Br1 S4 Th1 Y1 (space group Pmm2) by rev-vdW-DF2 -> cell volume V 199.0 Å³, number of formula units Z 1, volume per atom 28.43 Å³
Cd1 Cu2 O4 Sn1 (space group P4mm) by rev-vdW-DF2 -> cell volume 112.5 Å³, number of atoms in the cell 8
Nb1 Si8 Ti4 Zr3 (space group Pmm2) by PET-MAD-S 1.6 (machine-learned potential) -> cell volume V (Z = 1) 259.7 Å³
Ag1 Li2 Pb1 (space group F-43m) by PET-OMAD-S (machine-learned potential) -> unit-cell volume (Z = 4) 292.1 Å³
Be2 Hg2 Te7 Zn3 (space group R3m) by hybrid DFT (HSE06) -> volume of the conventional unit cell (hexagonal axes) 1209 Å³, number of formula units Z 3, volume per atom 28.79 Å³
Zn3Bi2S2Cl8 (space group C2/m) by r²SCAN+D3(BJ) -> volume of the conventional unit cell 709.0 Å³, number of formula units Z 2
La4Zn4Al3In (space group Pm) by CHGNet 0.3.0 (machine-learned potential) -> unit cell volume (12 atoms) 287.6 Å³
Be2SnSiSb2As2 (space group P1) by PBEsol0 -> volume of the unit cell (8 atoms) 180.5 Å³
Ag2 Cl5 Na3 (space group R-3m) by PET-MAD-S 1.6 (machine-learned potential) -> volume of the unit cell (hexagonal axes) 656.8 Å³, number of formula units Z 3
F6 Ge1 O18 S6 Se2 Te2 (space group P-1) by HSE06+D3 -> conventional cell volume 555.1 Å³, number of formula units Z 1, volume per atom 15.86 Å³
germanium dioxide (space group C2/m) by DFT (r2SCAN) -> unit cell volume 175.8 Å³, number of formula units Z 6, volume per atom 9.768 Å³
Li1 Pd1 Sc1 Sn1 (space group F-43m) by r²SCAN+D3(BJ) -> volume of the conventional unit cell (16 atoms) 268.2 Å³
La1 Th1 (space group P4/mmm) by DFT (r2SCAN) -> cell volume V 67.30 Å³, number of atoms in the cell 2
anatase TiO2 (space group I41/amd) by PBEsol+U -> cell volume V 139.5 Å³, number of formula units Z 4, volume per atom 11.63 Å³
Ir1 Rh5 W2 (space group Amm2) by DFT-PBEsol -> conventional cell volume (16 atoms) 222.9 Å³, volume per atom 13.93 Å³
MgZn3S2Se2 (space group Pm) by DFT-PBEsol -> conventional cell volume 172.7 Å³, number of formula units Z 1, volume per atom 21.58 Å³
Hf1 S4 Zr1 (space group R-3m) by DFT-PBEsol -> cell volume V (hexagonal axes) 329.4 Å³, number of atoms in the cell 18
Al2 Ga2 P3 Sb1 (space group Cmm2) by vdW-DF3-opt2 -> unit cell volume 361.8 Å³, number of atoms in the cell 16, volume per atom 22.61 Å³
Al1 Cl6 Fr3 (space group C2/c) by r²SCAN+rVV10 -> cell volume (80 atoms) 2614 Å³
YSc2F9 (space group P-3m1) by DFT-PBE -> unit cell volume 217.2 Å³, number of atoms in the cell 12
Al2 Au6 Ba1 Sn2 (space group P-1) by DFT (r2SCAN) -> unit-cell volume 259.9 Å³, number of formula units Z 1
Ba2CaAu (space group R3m) by PET-MAD-S 1.6 (machine-learned potential) -> unit cell volume (hexagonal axes, Z = 3) 567.3 Å³
Sr3Au2Zn4 (space group C2/m) by DFT (r2SCAN) -> cell volume 450.5 Å³, number of formula units Z 2
CaIr2Ga2 (space group P4/mbm) by PET-MAD-S 1.6 (machine-learned potential) -> cell volume (10 atoms) 161.2 Å³, volume per atom 16.12 Å³
Br2 Cl6 Cs3 Ge2 Rb1 (space group Amm2) by DFT-PBEsol -> cell volume V 935.4 Å³, number of formula units Z 2, volume per atom 33.41 Å³
Ge1 Mg4 O8 Si1 (space group P3m1) by PET-MAD-S 1.6 (machine-learned potential) -> cell volume 149.7 Å³, number of formula units Z 1, volume per atom 10.69 Å³
L11 NiCu (space group R-3m) by DFT (r2SCAN) -> unit cell volume (hexagonal axes, Z = 3) 65.10 Å³
Ga1 N3 Sc2 (space group Cmc2_1) by PET-OMAD-S (machine-learned potential) -> conventional cell volume 298.8 Å³, number of atoms in the cell 24, volume per atom 12.45 Å³
Nb1 V1 W1 (space group I4mm) by SCAN+rVV10 -> cell volume 92.49 Å³, number of atoms in the cell 6, volume per atom 15.42 Å³
Pd1 Pt1 Sc1 Zn1 (space group F-43m) by DFT (r2SCAN) -> cell volume (16 atoms) 252.3 Å³
Mg1 Na1 Sb2 Y1 (space group P3m1) by r²SCAN+rVV10 -> unit-cell volume (Z = 1) 141.1 Å³, volume per atom 28.22 Å³
NaAgSe (space group P63/mmc) by DFT (r2SCAN) -> unit-cell volume (Z = 2) 132.9 Å³